First-principles data

SrBi$_{6}$V$_{4}$O$_{20}$ (strontium bismuth vanadium oxide) (#2), electron transport by r²SCAN+SOC (remark: The electrons are so heavy that they may hop rather than move in bands, which the calculation assumes) -> maximum power factor per unit relaxation time (PF/τ) at room temperature 5.3 ×10¹⁰ W/(m K² s), maximum power factor per unit relaxation time (PF/τ) at 600 K 4.5 ×10¹⁰ W/(m K² s)
LaBiO$_{3}$ (lanthanum bismuth oxide) (#161), electron transport by r²SCAN+SOC -> maximum power factor per unit relaxation time (PF/τ) at room temperature 20 ×10¹⁰ W/(m K² s), maximum power factor per unit relaxation time (PF/τ) at 600 K 32 ×10¹⁰ W/(m K² s), maximum power factor per unit relaxation time (PF/τ) at 900 K 38 ×10¹⁰ W/(m K² s)
HgZn$_{2}$Te$_{3}$ (mercury zinc telluride) (#9), hole transport by HSE06+SOC -> maximum power factor per unit relaxation time (PF/τ) at room temperature 5.5 ×10¹⁰ W/(m K² s), maximum power factor per unit relaxation time (PF/τ) at 600 K 15 ×10¹⁰ W/(m K² s), maximum power factor per unit relaxation time (PF/τ) at 900 K 28 ×10¹⁰ W/(m K² s)
antifluorite Rb$_{2}$Se (#225), electron transport by HSE06+SOC -> maximum power factor per unit relaxation time (PF/τ) at room temperature 2.4 ×10¹⁰ W/(m K² s), maximum power factor per unit relaxation time (PF/τ) at 600 K 6.6 ×10¹⁰ W/(m K² s), maximum power factor per unit relaxation time (PF/τ) at 900 K 12 ×10¹⁰ W/(m K² s)
MgZnO$_{2}$ (magnesium zinc oxide) (#166), electron transport by HSE06+SOC -> maximum power factor per unit relaxation time (PF/τ) at room temperature 2.3 ×10¹⁰ W/(m K² s), maximum power factor per unit relaxation time (PF/τ) at 600 K 6.3 ×10¹⁰ W/(m K² s), maximum power factor per unit relaxation time (PF/τ) at 900 K 11 ×10¹⁰ W/(m K² s)
SrMo$_{2}$O$_{4}$(AsO$_{4}$)$_{2}$ (#14), electron transport by HSE06+SOC -> maximum power factor per unit relaxation time (PF/τ) at room temperature 11 ×10¹⁰ W/(m K² s), maximum power factor per unit relaxation time (PF/τ) at 600 K 24 ×10¹⁰ W/(m K² s), maximum power factor per unit relaxation time (PF/τ) at 900 K 33 ×10¹⁰ W/(m K² s)
Cu2ZnSiSe3S (Cm), holes by r²SCAN+SOC (remark: The undoped crystal's own electrons and holes change the coefficient by 10 μV/K or more up to 10¹⁸ per cm³ at 900 K, and the second set's often at heavier doping and lower temperature too. Those values hang on the gap, and on giving electrons and holes the same relaxation time. r2SCAN usually makes a gap too narrow. HSE06 gives these bands a gap of 1.75 eV) -> maximum power factor per unit relaxation time (PF/τ) at room temperature 17 ×10¹⁰ W/(m K² s), maximum power factor per unit relaxation time (PF/τ) at 600 K 47 ×10¹⁰ W/(m K² s), maximum power factor per unit relaxation time (PF/τ) at 900 K 71 ×10¹⁰ W/(m K² s)
Ta$_{3}$O$_{7}$F (#65), electron transport by r²SCAN+SOC -> maximum power factor per unit relaxation time (PF/τ) at room temperature 14 ×10¹⁰ W/(m K² s), maximum power factor per unit relaxation time (PF/τ) at 600 K 32 ×10¹⁰ W/(m K² s), maximum power factor per unit relaxation time (PF/τ) at 900 K 52 ×10¹⁰ W/(m K² s)